crystal & space group & method & result \\
\hline
indium (In) & Pm$\bar{3}$n, No. 223 & mBEEF & unit cell volume (8 atoms) 212.7 Å³ \\
Ga1 In1 La3 Pt3 Sn1 & Pm, No. 6 & r2SCAN meta-GGA & unit cell volume (9 atoms) 208.7 Å³; volume per atom 23.18 Å³ \\